Simulation summary

HSE gives Bi6Br4O6Te in Amm2, #38 a cell volume V (68 atoms) of 1539 Å³. HSE gives bismuth chromite in Pnma, #62 a unit cell volume (Z = 4) of 230.8 Å³. r²SCAN+rVV10 gives La2LiRh in Fm-3m, #225 a cell volume of 387.8 Å³ and a number of atoms in the cell of 16. DFT-LDA predicts that gold in C2/m, #12 (remark: doubtful) has a conventional cell volume of 99.77 Å³, a number of atoms in the cell of 6 and a volume per atom of 16.63 Å³. GGA-PBEsol predicts that IrMn2O4 in Cmmm, #65 has a unit cell volume of 152.5 Å³, a number of formula units Z of 2 and a volume per atom of 10.89 Å³. GGA-PBEsol gives F6ScTl in R-3, #148 a volume of the conventional unit cell (hexagonal axes, 24 atoms) of 392.5 Å³. vdW-DF2 predicts that TaCu2Al3 in P4/mmm has a unit-cell volume of 91.33 Å³, a number of formula units Z of 1 and a volume per atom of 15.22 Å³. r²SCAN+rVV10 gives rock-salt lead monotelluride in Fm-3m, #225 a unit-cell volume (8 atoms) of 273.5 Å³. r²SCAN predicts that Ti3TlN in Pm-3m has a cell volume V of 73.84 Å³ and a number of atoms in the cell of 5. r²SCANh gives Hf3Si2 in P4/mbm, #127 a unit cell volume (Z = 2) of 179.6 Å³. MACE-MPA-0 (machine-learned potential) gives SrCdDySbO6 in F-43m a cell volume of 579.6 Å³ and a number of atoms in the cell of 40. r²SCAN predicts that Th2SnPo in R3m has a cell volume (hexagonal axes) of 409.2 Å³ and a number of atoms in the cell of 12. PET-MAD-S 1.6 (machine-learned potential) gives Cd2PbP2 in P-4m2 a volume of the unit cell of 116.5 Å³ and a number of atoms in the cell of 5. LAK predicts that YO in P63/mmc has a cell volume (Z = 2) of 58.41 Å³. r²SCAN predicts that CrMn2Ga in P4/mmm (remark: doubtful) has a cell volume V of 58.10 Å³ and a number of formula units Z of 1. r²SCAN predicts that chalcopyrite AlAs2Ga has a volume of the unit cell of 365.3 Å³, a number of formula units Z of 4 and a volume per atom of 22.83 Å³. LC-ωPBE predicts that K2Pb2S3 in C2/m, #12 has a unit cell volume (Z = 2) of 452.5 Å³ and a volume per atom of 32.32 Å³. r²SCAN gives Co4Ni5Pt9 in Cmmm, #65 a unit-cell volume (Z = 2) of 475.9 Å³. HSE gives BRbS2 in R-3c, #167 a unit-cell volume (hexagonal axes, 72 atoms) of 2041 Å³ and a volume per atom of 28.34 Å³. r²SCAN+D3(BJ) gives HfNbSe2Te2 in Cm, #8 a unit cell volume of 313.2 Å³ and a number of atoms in the cell of 12. GGA-PBEsol gives ScInN2 in R-3m a volume of the conventional unit cell (hexagonal axes) of 141.8 Å³ and a number of formula units Z of 3. BEEF-vdW predicts that AuRu3Y2 in R-3m, #166 has a volume of the unit cell (hexagonal axes) of 337.5 Å³, a number of atoms in the cell of 18 and a volume per atom of 18.75 Å³. HSE gives C2N4Si5 in P63cm, #185 a unit cell volume (22 atoms) of 234.5 Å³. GGA-PBEsol predicts that BaZrO3 in I4/mcm has a volume of the conventional unit cell (Z = 4) of 291.8 Å³.